crystal & symmetry & method & result \\
\hline
CrNbSe$_4$ & P$\bar{6}$m2 & r²SCAN+rVV10 & quadrupole coupling size (Nb) 59.3 MHz; highest NQR line (Nb) 9.88 MHz \\
KCuSe & P63/mmc & DFT (r2SCAN) & quadrupole coupling size (Cu) 61.8 MHz; highest NQR line (Cu) 30.9 MHz; field gradient Vzz (Se) -9.04 ×10²¹ V/m²; field gradient's asymmetry (Se) 0.00 \\
Rb$_5$OBr & C2/c & r²SCAN+rVV10 & quadrupole coupling size (Br) 17.0 MHz; highest NQR line (Br) 8.91 MHz \\
CsMgInF$_6$ & Imma & DFT (r2SCAN) & quadrupole coupling size (Mg) 7.44 MHz; highest NQR line (Mg) 2.23 MHz; field gradient Vzz (In) 7.33 ×10²¹ V/m²; field gradient's asymmetry (In) 0.71; quadrupole coupling size (In) 137 MHz; highest NQR line (In) 21.9 MHz \\
CaTi(PO$_4$)$_2$ & P$\bar{3}$m1 & DFT (r2SCAN) & quadrupole coupling size (Ti) 5.33 MHz; highest NQR line (Ti) 1.14 MHz; field gradient Vzz (P) -4.05 ×10²¹ V/m²; field gradient's asymmetry (P) 0.00 \\
TaMoC & P3m1 & DFT (r2SCAN) & quadrupole coupling size (Mo) 3.66 MHz; highest NQR line (Mo) 1.10 MHz; field gradient Vzz (C) -0.16 ×10²¹ V/m²; field gradient's asymmetry (C) 0.00 \\
Mg$_2$CrF$_6$ & P4$_2$/mnm & r²SCAN+U & quadrupole coupling size (Cr) 42.2 MHz; highest NQR line (Cr) 21.2 MHz \\
Sc$_2$TaCo$_5$B$_2$ & P4/mbm & DFT (r2SCAN) & quadrupole coupling size (Ta) 1190 MHz; highest NQR line (Ta) 255 MHz; field gradient Vzz (B) -0.17 ×10²¹ V/m²; field gradient's asymmetry (B) 0.37; quadrupole coupling size (B) 0.166 MHz; highest NQR line (B) 0.085 MHz \\
Y$_5$Ga$_2$As & I4/mcm & DFT (r2SCAN) & quadrupole coupling size (As) 39.9 MHz; highest NQR line (As) 19.9 MHz \\
K$_2$U$_3$TaO$_{12}$ & C2/m & r²SCAN+U & quadrupole coupling size (Ta) 516 MHz; highest NQR line (Ta) 107 MHz \\
MgZn$_2$Ga$_5$ & Immm & DFT (r2SCAN) & quadrupole coupling size (Zn) 8.31 MHz; highest NQR line (Zn) 2.29 MHz \\
CaAu2GeSe4 & I222 & r²SCAN+rVV10 & quadrupole coupling size (Ge) 2.48 MHz; highest NQR line (Ge) 0.397 MHz; field gradient Vzz (Se) -28.7 ×10²¹ V/m²; field gradient's asymmetry (Se) 0.91 \\
HfNbSn & I4mm & DFT (r2SCAN) & quadrupole coupling size (Nb) 30.3 MHz; highest NQR line (Nb) 5.05 MHz; field gradient Vzz (Sn) -1.88 ×10²¹ V/m²; field gradient's asymmetry (Sn) 0.00 \\
Sr2Au4InGa3 & P-4m2 & DFT (r2SCAN) & quadrupole coupling size (In) 127 MHz; highest NQR line (In) 21.2 MHz \\
ZrPdGe & Pnma & DFT (r2SCAN) & quadrupole coupling size (Pd) 22.3 MHz; highest NQR line (Pd) 6.11 MHz; field gradient Vzz (Ge) 5.49 ×10²¹ V/m²; field gradient's asymmetry (Ge) 0.12; quadrupole coupling size (Ge) 26.0 MHz; highest NQR line (Ge) 4.33 MHz \\
CaCoCuGe$_2$ & I$\bar{4}$m2 & DFT (r2SCAN) & quadrupole coupling size (Co) 46.9 MHz; highest NQR line (Co) 10.0 MHz; field gradient Vzz (Cu) 0.61 ×10²¹ V/m²; field gradient's asymmetry (Cu) 0.59; quadrupole coupling size (Cu) 3.25 MHz; highest NQR line (Cu) 1.72 MHz \\